Simulation summary

iridium bismuth telluride (IrBiTe) (space group Pca2₁, #29) by BEEF-vdW (remark: doubtful: the gap is so narrow that the bands may be inverted) => CBM effective mass 0.17 m₀
C₁₂H₁₂F₆N₂O₄Si (space group P2₁/c, #14) by r2SCAN+rVV10 => CBM effective mass 4.50 m₀